Computed values

full-Heusler AlFe2V, biaxially strained by +1% in the (001) plane by r2SCAN meta-GGA => energy relative to the unstrained cell 3.523 meV/atom, mean in-plane stress, positive in tension 4.999 GPa
AlIn3NAs3 (space group P3m1), biaxially strained by +1.2% in the (0001) plane by r2SCAN+SOC => energy relative to the unstrained cell 2.926 meV/atom, mean in-plane stress, positive in tension 1.630 GPa
magnesium orthotitanate (space group P-3m1), +3% [1-100]/[0001] shear strain by r2SCAN meta-GGA => energy relative to the unstrained cell 1.375 meV/atom, shear stress 1.318 GPa
ordered CdGeAs0.5P1.5 (space group C2), +2% axial strain in the [100] direction by SG4 => energy relative to the unstrained cell 1.997 meV/atom, uniaxial stress, positive in tension 1.465 GPa
stannite Cu2CdSiTe4 (space group I-42m), +1% biaxial strain in the (110) plane by SevenNet-l3i5+D3(BJ) (machine-learned potential) => energy relative to the unstrained cell 1.499 meV/atom, mean in-plane stress, positive in tension 0.874 GPa
InZn4Cu5 (space group P4/mmm), +0.8% axial strain in the [110] direction by MACE-MPA-0 (machine-learned potential) => energy relative to the unstrained cell 0.271 meV/atom, uniaxial stress, positive in tension 0.783 GPa
RbCs2AsF6 (space group Fm-3m), biaxially strained by +1.2% in the (110) plane by r2SCAN meta-GGA => energy relative to the unstrained cell 0.606 meV/atom, mean in-plane stress, positive in tension 0.583 GPa
A15 Mo3Si (space group Pm-3n), -3% biaxial strain in the (001) plane by r2SCAN meta-GGA => energy relative to the unstrained cell 50.86 meV/atom, mean in-plane stress, positive in tension -19.43 GPa
Pb5SnS5Se (space group P3m1), +1.2% biaxial strain in the (0001) plane by PET-MAD-S 1.6 (machine-learned potential) => energy relative to the unstrained cell 1.652 meV/atom, mean in-plane stress, positive in tension 0.822 GPa
ordered In0.8Ga0.2As0.6Sb0.4 (space group R3m), +1.5% biaxial (11-20) strain at constant perpendicular cell length by SOGGA => energy relative to the unstrained cell 4.727 meV/atom, mean in-plane stress, positive in tension 1.714 GPa
AgSr2LiO4 (space group P4/mmm), +1.5% axial strain in the [001] direction by GGA-PBEsol => energy relative to the unstrained cell 1.306 meV/atom, uniaxial stress, positive in tension 2.318 GPa
SrAsH (space group P21/m), -1.6% biaxial strain in the (010) plane by PET-OMAD-S (machine-learned potential) => energy relative to the unstrained cell 2.244 meV/atom, mean in-plane stress, positive in tension -1.089 GPa
ordered Hf0.25Ti0.75O2 (space group Cm), biaxially strained by -2% in the (001) plane by PET-OMat-S (machine-learned potential) => energy relative to the unstrained cell 7.511 meV/atom, mean in-plane stress, positive in tension -4.861 GPa
ordered Ga0.2Al0.8As0.2Sb0.8 (space group R3m), biaxially strained by -1.5% in the (0001) plane by PET-MAD-S 1.6 (machine-learned potential) => energy relative to the unstrained cell 4.604 meV/atom, mean in-plane stress, positive in tension -1.778 GPa
PbKCsF6 (space group P3m1), biaxially strained by -3% in the (0001) plane by GGA-PBEsol => energy relative to the unstrained cell 4.670 meV/atom, mean in-plane stress, positive in tension -1.405 GPa
AlB3N4 (space group P-43m), +3% uniaxial strain along [111] by r2SCAN meta-GGA => energy relative to the unstrained cell 12.29 meV/atom, uniaxial stress, positive in tension 18.56 GPa